Simulation summary

Task: estimate the r2SCAN+D3 result for amorphous Ga15Se85 (remark: a learned potential made the glass).
Answer: formation energy -0.142 eV/atom

Task: estimate the r2SCAN result for amorphous Al66Si34 oxide (remark: a learned potential made the glass).
Answer: formation energy -3.041 eV/atom

Task: estimate the r2SCAN+D3 result for amorphous Ge26As20Se54 (remark: a learned potential made the glass).
Answer: formation energy -0.102 eV/atom